crystal  method  remark  result  experiment
KNbO3(010) on a GdGaO3(001) substrate  r2SCAN+rVV10 with HSE06 band edges  4f levels left out  valence band offset E_v(KNbO3) − E_v(GdGaO3) -0.40 eV; conduction band offset E_c(KNbO3) − E_c(GdGaO3) -2.93 eV  -
Mg3P2(110) on an InP(110) substrate  r2SCAN+rVV10 with HSE06 band edges  -  valence band offset E_v(Mg3P2) − E_v(InP) -0.475 eV; conduction band offset E_c(Mg3P2) − E_c(InP) 0.374 eV  -
InBr(110) on a SrAu2O4(112) substrate  r2SCAN+rVV10 with HSE06 band edges  -  valence band offset E_v(InBr) − E_v(SrAu2O4) 1.26 eV; conduction band offset E_c(InBr) − E_c(SrAu2O4) -0.57 eV  -
SiGe(110) on a ScAlN2(110) [wurtzite (10-10)] substrate  r2SCAN+rVV10 with HSE06 band edges  -  valence band offset E_v(SiGe) − E_v(ScAlN2) 2.21 eV; conduction band offset E_c(SiGe) − E_c(ScAlN2) -0.99 eV  -
Ca4P2O(101) on an YCuS2(100) substrate, lattice match 3  r2SCAN+rVV10 with HSE06 band edges  -  valence band offset E_v(Ca4P2O) − E_v(YCuS2) 1.39 eV; conduction band offset E_c(Ca4P2O) − E_c(YCuS2) 0.770 eV  -
GaAs(111)B on an InP(111)A substrate, lattice match 3  r2SCAN+rVV10 with dielectric-dependent hybrid r2SCAN band edges  not checked against measurements  valence band offset E_v(GaAs) − E_v(InP) 0.41 eV; conduction band offset E_c(GaAs) − E_c(InP) 0.22 eV  the interface of InP with GaAs: conduction band offset 0.43 eV (in size)
F-43m CdS(100) on F-43m CdSe(100), fit 4  r2SCAN+rVV10 with dielectric-dependent hybrid r2SCAN band edges  -  valence band offset E_v(CdS) − E_v(CdSe) -0.57 eV  -
CaMoO4(001) on a SnSb2Te4(0001) substrate  r2SCAN+rVV10 with HSE06 band edges  -  valence band offset E_v(CaMoO4) − E_v(SnSb2Te4) -3.45 eV; conduction band offset E_c(CaMoO4) − E_c(SnSb2Te4) 1.15 eV  -
orthorhombic perovskite BaTiO3(100) on a WSe2(0001) substrate, lattice match 2  r2SCAN+rVV10 with HSE06 band edges  -  valence band offset E_v(BaTiO3) − E_v(WSe2) -2.09 eV; conduction band offset E_c(BaTiO3) − E_c(WSe2) 0.0136 eV  -
F-43m ZnTe(100) on Pnma MoO3(100)  r2SCAN+rVV10 with HSE06 band edges  -  valence band offset E_v(ZnTe) − E_v(MoO3) 3.05 eV; conduction band offset E_c(ZnTe) − E_c(MoO3) 1.89 eV  -
F-43m BeS(100) on P42/mmc PtS(101)  r2SCAN+rVV10 with HSE06 band edges  -  valence band offset E_v(BeS) − E_v(PtS) -0.64 eV; conduction band offset E_c(BeS) − E_c(PtS) 1.88 eV  -
P212121 ZnO2H2(001) on Fm-3m Rb2PtCl6(100)  r2SCAN+rVV10 with HSE06 band edges  -  valence band offset E_v(ZnO2H2) − E_v(Rb2PtCl6) -0.21 eV; conduction band offset E_c(ZnO2H2) − E_c(Rb2PtCl6) 1.70 eV  -
BaSnF6(10-10) on a Sc4C3(100) substrate  r2SCAN+rVV10 with HSE06 band edges  -  valence band offset E_v(BaSnF6) − E_v(Sc4C3) -6.91 eV; conduction band offset E_c(BaSnF6) − E_c(Sc4C3) -0.13 eV  -
InGaAs2(100) [zincblende (110)] on a GaSb(110) substrate  HSE  not checked against measurements  valence band offset E_v(InGaAs2) − E_v(GaSb) -0.59 eV; conduction band offset E_c(InGaAs2) − E_c(GaSb) -0.66 eV  -
AlF3(01-12) on a CuBS2(101) substrate  r2SCAN+rVV10 with HSE06 band edges  -  valence band offset E_v(AlF3) − E_v(CuBS2) -6.98 eV; conduction band offset E_c(AlF3) − E_c(CuBS2) 1.03 eV  -
SrO(100) on an InP(100) substrate  r2SCAN+rVV10 with HSE06 band edges  -  valence band offset E_v(SrO) − E_v(InP) -2.11 eV; conduction band offset E_c(SrO) − E_c(InP) 1.28 eV  -